Computed values

* triclinic HfZrO4(001) [baddeleyite (001)] covered by HfN(100): r2SCAN+rVV10 (remark: this method failed a lab check: work of separation) work of interfacial separation 2.03 J m⁻²
* Ba4InNbO8 (Cmmm, No. 65): r2SCAN formation energy per atom -2.9 eV per atom